MnFe2ZnN (space group No. 123) by GGA-PBEsol → wavenumber of the lowest-lying optical phonon at the Brillouin zone centre (negative if imaginary) 166.9 cm⁻¹
Pu2Ni (space group No. 189) by PET-OMat-S (machine-learned potential) (remark: not the ground state) → G_VRH 7.44 GPa, E_VRH 21.36 GPa, C11 63.50 GPa, C12 51.94 GPa, C13 52.42 GPa, C33 63.58 GPa